Computed values

compound; symmetry; system; method; linear specific heat coefficient γ [mJ/(mol K²)]
monoclinic Co-Ni compound CoNi5; No. 12; -1% (001) biaxial strain; PBEsol+DMFT; 133.50